Calculated properties

At the DFT-HSE06 level, AuNi2 (space group I4/mmm) (remark: doubtful: the cell isn't fully relaxed; another spin order may be lower) shows a magnetic moment per formula unit of 1.93 μB. At the r²SCAN+rVV10 level, Cs2NiMoSe4 (space group Fddd) shows a magnetic moment per formula unit of 0.00 μB. According to vdW-DF2, Ba2GdInSe5 (space group Cmc21) (remark: in its own antiferromagnetic order) has a magnetic moment per formula unit of 0.00 μB. At the r²SCAN+U level, breathing pyrochlore LiInCr4O8 shows a magnetic moment per formula unit of 0.00 μB. According to DFT-r2SCAN, Ti4SnN2 (space group Cmcm) has a magnetic moment per formula unit of 0.00 μB. According to r²SCAN+U+rVV10, NaCrPO4 (space group P-1) has a magnetic moment per formula unit of 0.00 μB. According to DFT-HSE06, InAl3P4 (space group P-43m) has a magnetic moment per formula unit of 0.00 μB. According to DFT-PBEsol, CoRuCu16 (space group C2/m) (remark: another spin order may be lower) has a magnetic moment per formula unit of 1.53 μB. According to DFT-r2SCAN, LiCa2Ir2 (space group C2/c) has a magnetic moment per formula unit of 0.00 μB. According to rev-vdW-DF2, Cs2Au2Cl5 (space group Cmmm) has a magnetic moment per formula unit of 0.00 μB. At the DFT-r2SCAN level, ScMgPd (space group P-62m) shows a magnetic moment per formula unit of 0.00 μB. According to r²SCAN+rVV10, Ag3Cd (space group I4/mmm) has a magnetic moment per formula unit of 0.00 μB.